- MgCu2GeSe4 (space group I-4): HSE06 calculated VBM–CBM gap 1.47 eV
- CrSbPoO6 (space group P-31c): HSE06 calculated VBM–CBM gap 3.47 eV
- GeSi2 (space group I41/amd), (110) surface, 9.6 Å film, hydrogen-capped: HISS calculated VBM–CBM gap 2.21 eV
- W2NbSe4Te2 (space group P3m1): rVV10 calculated VBM–CBM gap 0.00 eV
- Lu2Si2Se7 (space group C2/m): r²SCAN50 calculated VBM–CBM gap 3.71 eV
- CrGaNiO4 (space group P4_122): HSE06 calculated VBM–CBM gap 4.47 eV
- Ru2Ca2O7 (space group Fd-3m): r²SCAN calculated VBM–CBM gap 0.15 eV
- AuMo2Se4 (space group Fd-3m): LDA (remark: not the ground state) calculated VBM–CBM gap 0.00 eV
- Bi6PbTe10 (space group R-3m): r²SCAN+rVV10 calculated VBM–CBM gap 0.67 eV
- CoLi2F5 (space group C2/c): HSE06 calculated VBM–CBM gap 4.21 eV
- ordered AlTe0.5S0.5 (space group P4/mmm): HSEsol calculated VBM–CBM gap 0.00 eV
- Ag4OF (space group P2/m): HSE06 calculated VBM–CBM gap 0.00 eV